In8BiAs7 (F-43m) by r2SCAN+rVV10 → elongation of the equilibrium crystal habit 1, degree of flatness of the equilibrium particle shape 1, Wulff area fraction of the main facet family 89 %, ⟨γ⟩_Wulff 0.629 J/m^2, ΔEf (5 nm particle) -0.147 eV per atom, Wadell sphericity of the Wulff polyhedron 0.93
CaCN₂(01-12) [R-3m]/Cu₂ZnGeSe₄(001) [I-42m] interface by r2SCAN+rVV10 with HSE06 band edges → valence band step from Cu₂ZnGeSe₄ to CaCN₂ -1.37 eV, conduction band step from Cu₂ZnGeSe₄ to CaCN₂ 2.69 eV
A15 BiNb₃ by r2SCAN+rVV10 → net spin moment 0.0 μB/atom
boron carbide (Cm, #8) by r2SCAN shifted to the HSE06 gap → n (λ = 589 nm, E at 49° to c) 2.63, index of refraction along b at a wavelength of 589 nm 2.66, index of refraction at 589 nm along a principal axis tilted 20° from a 2.69 [measured: B4C (R-3m): refractive index 3.19 (at 18500 nm)]
AlPd₄La₂Si₃ (P-4m2, #115) by DFT (r2SCAN) → real part of the dielectric function at 633 nm -1.8, Im(ε) at 633 nm 13
ScCu₃Se₃ (R-3, #148) by DFT (r2SCAN) → crystallographic density Dx 6.07 g/cm3, energy relative to the most stable decomposition products 24 meV/atom, energy of cohesion 4.11 eV per atom [measured: ScCu3Se3 (trigonal, Cu2Gd2/3Se2 type): density 6.34 g/cm³ (X-ray)]
Al7PAs4Sb2 (R3m) by DFT (r2SCAN) → harmonic mean of the directional hole effective masses 0.310 m0, G_VRH 41.01 GPa, VRH Young's modulus 102.9 GPa, elastic stiffness coefficient c11 131.0 GPa, elastic stiffness coefficient c12 41.53 GPa
Ba₂BN₂F (Pnma, #62), Ba vacancy (V_Ba), Wyck. 4c, x/a = 0.18, y/b = 0.25, z/c = 0.51 by r2SCAN with HSE06 band edges → luminescence band width at 300 K for capture of an electron by the defect with charge -1 0.48 eV
bulk 2H-molybdenum(IV) sulfide, interstitial Zr diffusion, doubly positive, unpaired electrons: 2 by hybrid DFT (HSE06) (remark: r2SCAN's barrier changed by -0.22 eV from the smaller supercell to the larger, so it may not be converged in the cell's size; The lowest form's or the saddle's largest moves, in the smaller cell and then in HSE06, add up to over 0.8 Å, so HSE06's value is less sure) → barrier to migration along the (0 0 1) plane 1.11 eV
aluminum antimonate (P-42₁m, #113) by QSGW → calculated bandgap energy 3.7 eV
InCo₆Zr₁₂ (Im-3, #204) by DFT (r2SCAN) → interband imaginary permittivity ε″ at 0.5 eV 67, interband imaginary permittivity ε″ at 0.75 eV 52, interband imaginary permittivity ε″ at 1 eV 47, interband imaginary permittivity ε″ at 1.25 eV 41, interband imaginary permittivity ε″ at 1.5 eV 30, interband imaginary permittivity ε″ at 2 eV 23
Ba2GaGeN (P21/m), K on Ba's site, site 2e at 0.19 0.25 0.38 by r2SCAN+rVV10 with HSE06 band edges → trap level Et − Ev (0/-1) 0.01 eV, trap depth Ec − Et (0/-1) 0.38 eV
Mg₃TeSe₂ (Immm, #71) by DFT (LDA) → energy at which optical absorption first reaches 10 per micrometre 2.947 eV, reflectivity at 589 nm 28.10 %, real refractive index (589 nm) 3.254, k at 589 nm 0.079, real refractive index (193 nm) 2.000, k at 193 nm 2.661
BiZn₂Ba₄AsSb₂ (Pm, #6) by DFT (r2SCAN) (remark: without LO-TO splitting) → maximum zone-center phonon frequency (no LO-TO splitting) 185 cm-1
V₂O₉Se₂ (P2₁/c, #14), O self-interstitial (Oᵢ) by r2SCAN+rVV10 with HSE06 band edges → unpaired electron count at charge +4 0.00, unpaired electron count at charge +3 1, unpaired electron count at charge +2 0.00, unpaired electron count at charge 0 0.00
BeHgTe₂ (Cm, #8), mobile holes (h⁺) by HSE06 + SOC → maximum PF/τ at 300 K with a Seebeck coefficient of at least 100 μV/K in magnitude 2.9 ×10¹⁰ W/(m K² s), maximum PF/τ at 600 K with a Seebeck coefficient of at least 100 μV/K in magnitude 13 ×10¹⁰ W/(m K² s)
InLaSe₂ (P2₁, #4) by rMS-RPBEl → formation energy from the elements -1.3 eV per atom
AlCa₃As₃ (Pnma, #62), conduction-band electrons by HSE06 + SOC → Seebeck coefficient at 600 K and a carrier concentration of 1e+18 cm⁻³ -499 μV/K, Seebeck coefficient at 600 K and a carrier concentration of 1e+19 cm⁻³ -303 μV/K, Seebeck coefficient at 600 K and a carrier concentration of 1e+20 cm⁻³ -127 μV/K
CuPd₃Nb₂ (P4/mmm, #123) by DFT (r2SCAN) → unscreened plasma energy of the conduction electrons 5.24 eV, unscreened plasma energy (minimum over polarisation directions) 4.83 eV, energy of the lowest-lying plasmon 10.11 eV, −ε1/ε2 at 633 nm 0.49, total solar absorptance of an opaque surface 33 %, T_lum (film thickness 10 nm) 21 %
chalcopyrite zinc tin arsenide, mobile holes (h⁺) by HSE06 + SOC → Seebeck coefficient at 900 K and a carrier concentration of 1e+18 cm⁻³ 505 μV/K, Seebeck coefficient at 900 K and a carrier concentration of 1e+19 cm⁻³ 413 μV/K, Seebeck coefficient at 900 K and a carrier concentration of 1e+20 cm⁻³ 231 μV/K, Seebeck coefficient at 900 K and a carrier concentration of 1e+21 cm⁻³ 99 μV/K
Sc3Au4Si2 (C2/m) by DFT (r2SCAN) → distance between the nearest gold and silicon atoms 2.43 Å, distance between the nearest scandium and gold atoms 2.86 Å, distance between the nearest scandium and silicon atoms 2.88 Å
BaGd2S4 (Pnma) by r2SCAN+rVV10 → formation energy from the elements -2.5 eV per atom
Au₄Mg₂Y₃ (Amm2, #38) by DFT (r2SCAN) → incompressibility 86 GPa
Ga₅Co (I4/mcm, #140) by DFT (r2SCAN) → elastic modulus c11 150 GPa, elastic modulus c12 38.1 GPa, elastic modulus c13 75.5 GPa, elastic modulus c33 228 GPa, elastic modulus c44 29.0 GPa, elastic modulus c66 46.8 GPa